We ran r²SCAN+rVV10 and r²SCAN on CsBa2SnS4Cl [I4/mcm] and found that its Froehlich coupling parameter of the electron polaron is 2.47, its stabilisation energy of the electron polaron is 69 meV, its effective mass of the electron polaron is 1.1 m₀, its dimensionless Fröhlich hole–phonon coupling constant is 3.90, its h⁺ polaron binding energy is 111 meV and its average LO phonon energy is 27 meV.
We ran DFT (r2SCAN) on SrBr2·H2O [Pnma] and found that its Froehlich coupling parameter of the electron polaron is 2.94, its stabilisation energy of the electron polaron is 82 meV, its effective mass of the electron polaron is 0.59 m₀, its dimensionless Fröhlich hole–phonon coupling constant is 6.53 and its average LO phonon energy is 27 meV.
We ran r²SCAN+rVV10 and r²SCAN on β-Hg₃K₂Ge₂S₈ and found that its Froehlich coupling parameter of the electron polaron is 1.59, its stabilisation energy of the electron polaron is 36 meV, its effective mass of the electron polaron is 0.52 m₀, its dimensionless Fröhlich hole–phonon coupling constant is 2.21, its h⁺ polaron binding energy is 50 meV and its polaron-renormalized hole effective mass is 1.2 m₀.
When Ba₄SbPO [I4mm, no. 107] is calculated with r²SCAN+rVV10 and r²SCAN, the Froehlich coupling parameter of the electron polaron is 1.36, the stabilisation energy of the electron polaron is 31 meV, the effective mass of the electron polaron is 0.35 m₀, the dimensionless Fröhlich hole–phonon coupling constant is 1.67, the h⁺ polaron binding energy is 38 meV and the polaron-renormalized hole effective mass is 0.57 m₀.
We ran DFT (r2SCAN) on Zr₃Ba₄O₁₀ [I4/mmm, no. 139] and found that its Froehlich coupling parameter of the electron polaron is 2.59, its stabilisation energy of the electron polaron is 176 meV, its effective mass of the electron polaron is 1.3 m₀ and its average LO phonon energy is 66 meV.
We ran DFT (r2SCAN) on ZnMgLa₂Se₅ [Cmc2₁, no. 36] and found that its Froehlich coupling parameter of the electron polaron is 1.78, its stabilisation energy of the electron polaron is 46 meV, its effective mass of the electron polaron is 1.3 m₀, its dimensionless Fröhlich hole–phonon coupling constant is 1.47, its h⁺ polaron binding energy is 38 meV and its polaron-renormalized hole effective mass is 0.76 m₀.
We ran r²SCAN+rVV10 and r²SCAN on Sc2GeSe4 [Fd-3m] and found that its Froehlich coupling parameter of the electron polaron is 0.471, its stabilisation energy of the electron polaron is 15 meV, its effective mass of the electron polaron is 0.68 m₀, its dimensionless Fröhlich hole–phonon coupling constant is 0.402, its h⁺ polaron binding energy is 13 meV and its polaron-renormalized hole effective mass is 0.51 m₀.
When WZr₃N₆ [Cmc2₁, no. 36] is calculated with DFT (r2SCAN), the Froehlich coupling parameter of the electron polaron is 1.09, the stabilisation energy of the electron polaron is 80 meV, the effective mass of the electron polaron is 1.2 m₀, the dimensionless Fröhlich hole–phonon coupling constant is 1.78, the h⁺ polaron binding energy is 129 meV and the average LO phonon energy is 72 meV.
We ran DFT (r2SCAN) on Si₂CN₄ [Aea2, no. 41] and found that its Froehlich coupling parameter of the electron polaron is 1.97, its stabilisation energy of the electron polaron is 211 meV, its effective mass of the electron polaron is 1.8 m₀ and its average LO phonon energy is 106 meV.
When Y₂Se₂S [Cmcm, no. 63] is calculated with DFT (r2SCAN), the Froehlich coupling parameter of the electron polaron is 1.35, the stabilisation energy of the electron polaron is 41 meV, the effective mass of the electron polaron is 0.73 m₀, the dimensionless Fröhlich hole–phonon coupling constant is 1.34, the h⁺ polaron binding energy is 41 meV and the polaron-renormalized hole effective mass is 0.72 m₀.
When tungsten(VI) oxide (WO₃) [Cmcm, no. 63] is calculated with DFT (r2SCAN), the Froehlich coupling parameter of the electron polaron is 1.74, the stabilisation energy of the electron polaron is 139 meV, the dimensionless Fröhlich hole–phonon coupling constant is 3.56, the h⁺ polaron binding energy is 293 meV and the average LO phonon energy is 79 meV.
When Mg₃SrSiN₄ [I4₁/a, no. 88] is calculated with DFT (r2SCAN), the Froehlich coupling parameter of the electron polaron is 1.60, the stabilisation energy of the electron polaron is 83 meV, the effective mass of the electron polaron is 0.45 m₀, the dimensionless Fröhlich hole–phonon coupling constant is 4.57, the h⁺ polaron binding energy is 251 meV and the polaron-renormalized hole effective mass is 9.1 m₀.
We ran DFT (r2SCAN) on WSc₆O₁₂ [R3̄, no. 148] and found that its Froehlich coupling parameter of the electron polaron is 6.41, its dimensionless Fröhlich hole–phonon coupling constant is 3.15, its h⁺ polaron binding energy is 258 meV and its average LO phonon energy is 79 meV.
We ran DFT (r2SCAN) on lanthanum disulfide (LaS₂) [Pnma, no. 62] and found that its Froehlich coupling parameter of the electron polaron is 1.11, its stabilisation energy of the electron polaron is 36 meV, its effective mass of the electron polaron is 0.54 m₀ and its average LO phonon energy is 32 meV.
We ran DFT (r2SCAN) on half-Heusler NiScSb [F4̄3m, no. 216] and found that its Froehlich coupling parameter of the electron polaron is 0.246, its stabilisation energy of the electron polaron is 7.8 meV, its effective mass of the electron polaron is 0.87 m₀, its dimensionless Fröhlich hole–phonon coupling constant is 0.172, its h⁺ polaron binding energy is 5.4 meV and its polaron-renormalized hole effective mass is 0.46 m₀.
When MgSrSF₂ [P4mm, no. 99] is calculated with DFT (r2SCAN), the Froehlich coupling parameter of the electron polaron is 2.17, the stabilisation energy of the electron polaron is 108 meV, the effective mass of the electron polaron is 0.67 m₀, the dimensionless Fröhlich hole–phonon coupling constant is 4.38, the h⁺ polaron binding energy is 230 meV and the average LO phonon energy is 48 meV.
When praseodymium oxybromide (PrOBr) [P4/nmm, no. 129] is calculated with DFT (r2SCAN), the Froehlich coupling parameter of the electron polaron is 2.74, the stabilisation energy of the electron polaron is 106 meV, the effective mass of the electron polaron is 1.4 m₀ and the average LO phonon energy is 37 meV.
When CdRb₂P₂O₇ [P2₁/c, no. 14] is calculated with DFT (r2SCAN), the Froehlich coupling parameter of the electron polaron is 3.91, the stabilisation energy of the electron polaron is 152 meV, the effective mass of the electron polaron is 1.4 m₀ and the average LO phonon energy is 37 meV.
We ran DFT (r2SCAN) on Al₂CaAs₂ [R3̄m, no. 166] and found that its Froehlich coupling parameter of the electron polaron is 0.500, its stabilisation energy of the electron polaron is 17 meV, its effective mass of the electron polaron is 0.39 m₀, its dimensionless Fröhlich hole–phonon coupling constant is 0.344, its h⁺ polaron binding energy is 12 meV and its polaron-renormalized hole effective mass is 0.22 m₀.
We ran DFT (r2SCAN) on ScAu₃O₆ [P1̄, no. 2] and found that its Froehlich coupling parameter of the electron polaron is 2.02, its stabilisation energy of the electron polaron is 97 meV, its effective mass of the electron polaron is 2.8 m₀, its dimensionless Fröhlich hole–phonon coupling constant is 1.86, its h⁺ polaron binding energy is 89 meV and its polaron-renormalized hole effective mass is 3.0 m₀.
When palladium(II) nitrate (Pd(NO₃)₂) [P2₁/c, no. 14] is calculated with r²SCAN+rVV10 and r²SCAN, the Froehlich coupling parameter of the electron polaron is 2.97 and the average LO phonon energy is 86 meV.
We ran DFT (r2SCAN) on TiMg₃SrN₄ [Cm, no. 8] and found that its Froehlich coupling parameter of the electron polaron is 2.31, its stabilisation energy of the electron polaron is 132 meV, its effective mass of the electron polaron is 2.2 m₀ and its average LO phonon energy is 55 meV.
When Pb2(BO3)Br [P321] is calculated with DFT (r2SCAN), the Froehlich coupling parameter of the electron polaron is 3.72, the stabilisation energy of the electron polaron is 114 meV, the effective mass of the electron polaron is 2.2 m₀, the dimensionless Fröhlich hole–phonon coupling constant is 4.26, the h⁺ polaron binding energy is 130 meV and the polaron-renormalized hole effective mass is 3.2 m₀.